First-principles data

cubic Ac4Pt3 in I-43d by r2SCAN -> density 11.59 g/cm3, energy relative to competing phases 43 meV atom⁻¹, cohesive energy 5.54 eV atom⁻¹, N(E_F) 0.79 per eV per atom
monoclinic LiZn2GaO4 in Pc by r2SCAN -> density 5.02 g/cm3, cohesive energy 4.27 eV atom⁻¹
triclinic PdPtCl6 in P-1 by r2SCAN+rVV10 -> density 4.88 g/cm3, energy relative to competing phases 50 meV atom⁻¹, cohesive energy 2.92 eV atom⁻¹
tetragonal Rb2NaLaSb2 in P-4m2 by r2SCAN -> density 3.89 g/cm3, energy relative to competing phases 12 meV atom⁻¹, cohesive energy 2.80 eV atom⁻¹
trigonal VW3C3 in P3m1 by r2SCAN -> density 13.86 g/cm3, energy relative to competing phases 125 meV atom⁻¹, cohesive energy 7.50 eV atom⁻¹, N(E_F) 0.47 per eV per atom
rhombohedral AuSnSb in R3m by r2SCAN -> density 9.57 g/cm3, cohesive energy 3.15 eV atom⁻¹, N(E_F) 0.383 per eV per atom
cubic Sm3BiN in Pm-3m by PBEsol -> density 9.58 g/cm3, N(E_F) 0.68 per eV per atom
rhombohedral Bi2MgO3(TeO3) in R3 by r2SCAN -> density 6.71 g/cm3, energy relative to competing phases 117 meV atom⁻¹, cohesive energy 4.05 eV atom⁻¹
tetragonal barium cyanamide by r2SCAN -> density 4.51 g/cm3, energy relative to competing phases -444 meV atom⁻¹, cohesive energy 5.75 eV atom⁻¹ [experimental value: BaCN2 (orthorhombic, Pn21a or Pnma): density 3.11 g/cm³ (single crystal, X-ray density, X-ray diffraction)]
CaPt in P63/mmc by r2SCAN -> density 8.11 g/cm3, energy relative to competing phases -11 meV atom⁻¹, cohesive energy 4.85 eV atom⁻¹, N(E_F) 0.31 per eV per atom
monoclinic LiBe2(BO3)F2 in C2 by r2SCAN+rVV10 -> density 2.43 g/cm3, energy relative to competing phases 53 meV atom⁻¹, cohesive energy 5.90 eV atom⁻¹
orthorhombic RbTl2AlF6 in Immm by r2SCAN -> density 5.86 g/cm3, cohesive energy 4.33 eV atom⁻¹
V2FePt3 in P2/c by r2SCAN -> density 14.53 g/cm3, cohesive energy 5.73 eV atom⁻¹, N(E_F) 0.596 per eV per atom
rhombohedral Pb2BiSbO6 in R-3 by r2SCAN -> density 9.22 g/cm3, energy relative to competing phases 56 meV atom⁻¹, cohesive energy 4.11 eV atom⁻¹
Fe3Co3Si2 in P-4m2 by r2SCAN -> density 7.66 g/cm3, energy relative to competing phases -18 meV atom⁻¹, cohesive energy 5.07 eV atom⁻¹, N(E_F) 0.20 per eV per atom
monoclinic HfTiSeS5 in Pm by r2SCAN+rVV10 -> density 4.82 g/cm3, energy relative to competing phases 35 meV atom⁻¹, cohesive energy 4.94 eV atom⁻¹